- orthorhombic SnWO<sub>4</sub>: strained cells' levels (r2SCAN, without spin-orbit coupling) deformation potential E<sub>def</sub> of the valence band 2.9 eV